When Be3ZnO4 (I-42m) is calculated with PBEsol, the unit-cell volume is 127.3 Å³ and the number of atoms in the cell is 16.
We ran r2SCAN on Mo2ReSi6 (I4/mmm) and found that its volume of the unit cell (Z = 2) is 238.3 Å³ and its volume per atom is 13.24 Å³.
When CaCo2O4 (Cmcm) is calculated with r2SCAN, the volume of the conventional unit cell (28 atoms) is 264.0 Å³.
When La2Pt3AlSn4 (P-4m2) is calculated with r2SCAN, the conventional cell volume (10 atoms) is 228.4 Å³.
We ran r2SCAN on TlCdZrF7 (Cmcm) and found that its cell volume (40 atoms) is 644.4 Å³.
When TiNbRe2 (C2/m) is calculated with PBE, the cell volume (8 atoms) is 126.7 Å³.
When Sr2MgH6 (P-3m1) is calculated with SCAN, the unit cell volume (9 atoms) is 108.0 Å³ and the volume per atom is 12.00 Å³.
When Ca2Pd9Bi (P4/mmm) is calculated with r2SCAN, the unit cell volume is 205.6 Å³, the number of atoms in the cell is 12 and the volume per atom is 17.13 Å³.
When ordered Al0.5Ga0.5Sb (Pmn2_1) is calculated with MACE-MPA-0 (machine-learned potential), the unit cell volume (8 atoms) is 238.8 Å³.
When Cs2CeCl5 (Pnma) is calculated with r2SCAN+U, the cell volume (32 atoms) is 1091 Å³.
We ran PET-MAD-S 1.6 (machine-learned potential) on HfTi3N2 (P4mm) and found that its unit cell volume (6 atoms) is 77.69 Å³.
We ran PET-OMat-S (machine-learned potential) on ordered Ba0.5Sr2.5Pd2Cd2 (C2) and found that its cell volume V is 855.4 Å³ and its number of atoms in the cell is 28.